First-principles data

According to r2SCAN meta-GGA, MnZnB [Cmcm] has a Mn 3d partial density of states at the Fermi level per eV per Mn atom of 0.63, a Zn 3d partial density of states at the Fermi level per eV per Zn atom of 0.012 and a B 2p partial density of states at the Fermi level per eV per B atom of 0.14.